Calculated properties

| Formula | Space group | System | Functional | Electronic heat capacity coefficient γ [mJ/(mol K²)] |
|---|---|---|---|---|
| ordered Ta₀.₇₅Nb₀.₂₅Co₂Al | Pm3̄m | - | PBEsol+DMFT | 20.648 |
| TiTa₂Si₆ | C222 | - | PBEsol+DMFT | 4.995 |
| La₂PdNiSb₂ | P6̄m2 | - | PBEsol+DMFT | 6.102 |
| Co₃Pt₂ | P3̄m1 | (0001) in-plane biaxial strain of +0.75% | PBEsol+DMFT | 92.20 |